Simulation summary

At the PET-MAD-S 1.6 (machine-learned potential) level, trigonal Pb5SnSe3Te3 in P3m1 (remark: without LO-TO splitting) shows a highest Γ-point phonon frequency of 151 cm-1.

At the r2SCAN+rVV10 shifted to the HSE06 gap level, Tl2AgICl6 in C2/m shows a computed blueshift of the absorption onset from the bandgap of 0.05 eV, a direct absorption edge (α = 10 μm⁻¹) of 1.80 eV and a photovoltaic efficiency limit of a 0.5 μm film from direct optical transitions of 28.1 %.

At the r2SCAN+rVV10 level, triclinic C15H12ClN3O in P-1 shows an abs(CQ) for Cl of 68.1 MHz and a frequency of the uppermost Cl NQR line of 34.1 MHz.

At the DFT (r2SCAN) level, LaRhIr2 in R-3m shows a L* value of 84, a CIE a* of 0.00, a color parameter b* of 4 and a C*ab of 4.